Calculated properties

ordered Ba0.8Sr0.2F2 (120) surface in I4/m, top layer Ba4SrF10, then Ba4SrF10, from the bulk band edges by HSE06 → surface IP 8.20 eV
CaLaAgTe3 in P21/m, (010) surface, 6.5 Å film by r2SCAN → surface IP 4.82 eV
MgSn7O8 in Amm2, freestanding sheet, 1-layer-thick film by LDA (remark: doubtful) → surface IP 5.06 eV
CuAu-ordered GaAs0.5P0.5 (100) surface, top layer GaP, then GaAs, from the bulk band edges by HSE06 → surface IP 5.48 eV